Simulation summary

| Formula | Space group | Functional | Remark | Result |
|---|---|---|---|---|
| LiNa$_{3}$O$_{6}$Pt$_{2}$ | C2/m | HSE06 | - | calculated minimum vertical gap between the valence and conduction bands 3.78 eV; calculated band gap including spin-orbit coupling 3.52 eV; calculated minimum direct band gap with spin-orbit coupling 3.67 eV |
| PrSi2P6 | Cmc21 | HSE06 | 4f levels left out | calculated minimum vertical gap between the valence and conduction bands 1.46 eV |
| Mo$_{2}$O$_{8}$U | Pban | HSE06 | - | calculated minimum vertical gap between the valence and conduction bands 1.17 eV; calculated band gap including spin-orbit coupling 1.09 eV |
| GeSb4S7 | P21/m | r²SCAN+rVV10 | - | calculated minimum vertical gap between the valence and conduction bands 1.35 eV; calculated band gap including spin-orbit coupling 1.21 eV |
| cesium hydroxide (CsOH) | Cmc2$_{1}$ | HSE06 | - | calculated minimum vertical gap between the valence and conduction bands 5.42 eV; calculated band gap including spin-orbit coupling 5.41 eV |
| LaEuCuO4 | I4mm | HSE06 | - | calculated minimum vertical gap between the valence and conduction bands 2.73 eV |
| C$_{13}$H$_{16}$BF$_{2}$NO$_{3}$ | P1 | HSE06 | - | calculated minimum vertical gap between the valence and conduction bands 3.18 eV; calculated band gap including spin-orbit coupling 3.18 eV |
| Mn$_{6}$NaO$_{24}$P$_{7}$ | P2$_{1}$/m | HSE06 | - | calculated minimum vertical gap between the valence and conduction bands 5.26 eV |